First-principles data

[r2SCAN's bands fitted to HSE06's (with spin-orbit coupling)] Sb2TeSe2 (R3m), temperature: 600, bands: hse06, doping: 19: band gap of the bands used, in HSE06 with spin-orbit coupling, negative for an overlap = 0.32 eV
[r²SCAN] Cu5In (P4/mmm): states at the Fermi level per eV per atom of its element (Cu 3d) = 0.10, states at the Fermi level per eV per atom of its element (In 5s) = 0.094, states at the Fermi level per eV per atom of its element (In 5p) = 0.34
[r²SCAN] LaRu2GeN (Cmcm): volume = 16.3 Å³/atom
[MACE-MPA-0 (machine-learned potential)] In4BiSb3 (I4mm), pressure: 2 GPa: lowest optical phonon at the zone centre (negative if imaginary) = 31.14 cm⁻¹
[r2SCAN+rVV10 shifted to the HSE06 gap] C12H9Cl3N2Sn (P-1): refractive index at 589 nm (perpendicular to the bc plane) = 1.66, refractive index at 589 nm (at 25° from b) = 1.96, refractive index at 589 nm (at 41° from c) = 2.71
[r²SCAN] Mn2GeS4 (Pnma): nearest neighbours (Ge–S) = 2.19 Å, nearest neighbours (Mn–S) = 2.51 Å
[r²SCAN] Y3Fe2Ge4 (C2/m): mean Bader basin volume (Y) = 15.9 Å³, mean Bader basin volume (Fe) = 15.1 Å³, mean Bader basin volume (Ge) = 24.2 Å³
[GGA-PBEsol] Ba3In2Bi4 (C2/m), (010) surface, 9.8 Å film: surface energy = 0.55 J/m2